First-principles data

r2SCAN meta-GGA run on CdZn4S5 (space group P3m1) finished: effective mass of electrons = 0.28 m_0
r2SCAN meta-GGA run on rubidium lithium zinc fluoride (Rb3LiZn2F8) (space group P-3m1) finished: effective mass of electrons = 0.61 m_0
HSE06+D3 run on TeAsI (space group P2_1/m), ε_biax = +2.4% in the (100) plane, all other strains zero finished: effective mass of electrons = 0.30 m_0
r2SCAN meta-GGA run on K2H2P2O6·H2O (space group P2_1/c) finished: effective mass of electrons = 1.00 m_0
r2SCAN+rVV10 run on C20H10O2 (space group C2/c) finished: effective mass of electrons = 10.00 m_0
vdW-DF2 run on lithium hexafluorotitanate (space group Fm-3m) (remark: doubtful) finished: effective mass of electrons = 6.97 m_0
DFT (PBEsol) run on Na2TeSOF4 (space group Cm) finished: effective mass of electrons = 0.90 m_0
r2SCAN meta-GGA run on wolframite-type gallium orthotantalate finished: effective mass of electrons = 0.92 m_0
WC run on bismuth antimonate (space group Cmc2_1) finished: effective mass of electrons = 1.23 m_0
r2SCAN+rVV10 run on cesium gold bromide (Cs3Au2Br11) (space group P2_1/c) finished: effective mass of electrons = 2.60 m_0
DFT (PBEsol) run on lead scandium bismuth oxide (Pb2ScBiO6) (space group Fm-3m) finished: effective mass of electrons = 0.41 m_0
r2SCAN+rVV10 run on francium nickel selenide (Fr2NiSe2) (space group Immm) finished: effective mass of electrons = 1.60 m_0
r2SCAN meta-GGA run on yttrium silver selenide (YAg3Se3) (space group R-3) finished: effective mass of electrons = 0.18 m_0
r2SCAN meta-GGA run on RbLiTe (space group P4/nmm) finished: effective mass of electrons = 0.26 m_0
DFT (PBEsol) run on ordered Sr0.5Ca0.5Se3 (space group P-4) finished: effective mass of electrons = 0.42 m_0
PBEsol+D3 run on CdZn2SeTe2 (space group I-4m2) finished: effective mass of electrons = 0.08 m_0
rev-vdW-DF2 run on hafnium platinum sulfide (HfPtS4) (space group P1) (remark: doubtful) finished: effective mass of electrons = 0.78 m_0
r2SCAN+D3(BJ) run on Ag6AsPS6 (space group R3), 1 GPa finished: effective mass of electrons = 0.48 m_0
vdW-DF2 run on GaAl4N2P3 (space group I-4m2) (remark: doubtful: the gap is so narrow that the bands may be inverted) finished: effective mass of electrons = 0.14 m_0
r2SCAN+D4 run on cadmium aluminum bismuth oxide (Cd2AlBiO6) (space group R3) finished: effective mass of electrons = 0.20 m_0
rVV10 run on Bi2Cu2O2SSe (space group P4mm) finished: effective mass of electrons = 0.20 m_0
r2SCAN meta-GGA run on K6Cu2O5 (space group C2/m) finished: effective mass of electrons = 26.00 m_0
r2SCAN meta-GGA run on zinc oxysulphate (space group P2_1/m) finished: effective mass of electrons = 0.46 m_0
r2SCAN meta-GGA run on Ga5As3S3 (space group Pmm2) finished: effective mass of electrons = 0.17 m_0
SOGGA run on Al3Sc2BN6 (space group R3), ε_biax = +3% in the (0001) plane, all other strains zero finished: effective mass of electrons = 1.43 m_0
r2SCAN+U run on cesium rubidium titanium fluoride (Cs2RbTiF6) (space group P-1) finished: effective mass of electrons = 18.00 m_0
r2SCAN+U run on iron aluminum oxide (FeAl4O7) (space group Cmcm) finished: effective mass of electrons = 0.46 m_0
r2SCAN meta-GGA run on thallium cobalt zirconium sulfide (TlCoZrS3) (space group P2_1/m) finished: effective mass of electrons = 0.93 m_0
TM run on scheelite zirconium orthogermanate finished: effective mass of electrons = 1.03 m_0
PBEsol+D3 run on phosphorus(III) fluoride (space group Ama2), (100) biaxial strain, ε = +0.75% finished: effective mass of electrons = 1.74 m_0
r2SCAN+D3(BJ)-ATM run on AuAgY2Ba2Se2Te4 (space group Amm2) finished: effective mass of electrons = 0.57 m_0
HSE06 hybrid DFT run on Cs2H2Te (space group C2/c) finished: effective mass of electrons = 0.57 m_0